intermetallic Rh₃Mg₂In in #123
functional: SevenNet-0 (machine-learned potential)
unit cell volume (6 atoms): 94.80 Å³
volume per atom: 15.80 Å³

MgNb2O5 in Cmcm
functional: GGA-PBEsol
unit cell volume (Z = 4): 398.1 Å³

palladium boride (Pd₂B) in #140
functional: HSE06 hybrid DFT
unit cell volume: 139.9 Å³
number of formula units Z: 4

NaSH in #57
functional: SevenNet-l3i5 (machine-learned potential)
unit cell volume (Z = 4): 206.5 Å³
volume per atom: 17.20 Å³

Mg₂Cd₈Be₁₀Se₁₅S₅ in #7
functional: r²SCAN+rVV10
unit cell volume (80 atoms): 1682 Å³

B4 MgSe
functional: optB88-vdW
unit cell volume (4 atoms): 108.0 Å³

Mg2SiO4 in Fddd
functional: r²SCAN+U
unit cell volume (Z = 8): 583.0 Å³
volume per atom: 10.41 Å³

CoNiCuGa in F-43m
functional: r2SCAN meta-GGA
unit cell volume: 185.0 Å³
number of formula units Z: 4

ZnAlON in #29
functional: HSE06+D3
unit cell volume: 172.6 Å³
number of atoms in the cell: 16
volume per atom: 10.79 Å³

AuSbTe in P213
functional: r²SCAN+rVV10
unit cell volume (12 atoms): 317.6 Å³
volume per atom: 26.47 Å³

trirutile Cr₂WO₆
functional: PBE+U
unit cell volume (18 atoms): 197.5 Å³
volume per atom: 10.97 Å³

Fr6Te2SeS in P3
functional: r2SCAN meta-GGA
unit cell volume: 504.9 Å³
number of formula units Z: 1
volume per atom: 50.49 Å³